Simulation summary

Calculations on Rb₂Pm₂NpS₆ in C2/m with r2SCAN+rVV10 yield a shortest Np–S bond length of 2.70 Å, a shortest Pm–S bond length of 2.82 Å and a shortest Rb–S bond length of 3.34 Å.
Calculations on Bi₂CuRuO₆ in P2₁/c with r²SCAN yield a shortest Ru–O bond length of 1.94 Å, a shortest Cu–O bond length of 1.95 Å and a shortest Bi–O bond length of 2.27 Å.
Calculations on Y4NiZn in F-43m with r²SCAN yield a shortest Y–Ni bond length of 2.77 Å, a NN Zn–Zn separation of 2.90 Å and a shortest Y–Zn bond length of 3.27 Å.
Calculations on Rb₂KSnF₈ in P2/m with r²SCAN yield a NN F–F separation of 1.96 Å, a shortest Sn–F bond length of 1.96 Å, a shortest K–F bond length of 2.68 Å and a shortest Rb–F bond length of 2.71 Å.
With r2SCAN+rVV10, we obtain for Tl₃BiSe₄ in R3̄m a shortest Tl–Se bond length of 2.89 Å and a shortest Bi–Se bond length of 2.95 Å.
Calculations on C₁₅H₁₆BrNO₄ in P2₁ with r2SCAN+rVV10 yield a shortest H–O bond length of 1.00 Å, a shortest C–H bond length of 1.08 Å, a shortest C–O bond length of 1.21 Å, a shortest C–N bond length of 1.37 Å, a NN C–C separation of 1.39 Å and a shortest C–Br bond length of 1.90 Å.
With r2SCAN+rVV10, we obtain for Cs₂InSbI₆ in R3̄ a shortest Sb–I bond length of 3.02 Å, a shortest In–I bond length of 3.14 Å and a shortest Cs–I bond length of 4.04 Å.
Calculations on Tl₃Cd₂MnF₉ in P3̄m1 with r2SCAN+U yield a shortest Mn–F bond length of 2.10 Å, a shortest Cd–F bond length of 2.21 Å and a shortest Tl–F bond length of 3.06 Å.